Computed values

[DFT-r2SCAN] Sc3Fe2Si3 (space group Cmcm), (010) surface: WF = 3.22 eV